DFT results

a-Se46Sb40As14 by r2SCAN with HSE06's shift (remark: a learned potential made the glass) -> refractive index at a wavelength of 1550 nm 3.755
a-Sb46Se33As21 by r2SCAN with HSE06's shift (remark: a learned potential made the glass) -> refractive index at a wavelength of 1550 nm 4.639
a-Te73Ga22In5 by r2SCAN with HSE06's shift (remark: a learned potential made the glass) -> refractive index at a wavelength of 1550 nm 3.970
amorphous Ge16As11Se73 by r2SCAN with HSE06's shift (remark: a learned potential made the glass) -> refractive index at a wavelength of 1550 nm 2.596
a-Sb45Se38Ge17 by r2SCAN with HSE06's shift (remark: a learned potential made the glass) -> refractive index at a wavelength of 1550 nm 4.597
a-Te46Ge40Sb14 by r2SCAN with HSE06's shift (remark: a learned potential made the glass) -> refractive index at a wavelength of 1550 nm 5.051
a-Se87As8S5 by r2SCAN with HSE06's shift (remark: a learned potential made the glass) -> refractive index at a wavelength of 1550 nm 2.602
amorphous Si20As13Se67 by r2SCAN with HSE06's shift (remark: a learned potential made the glass) -> refractive index at a wavelength of 1550 nm 2.309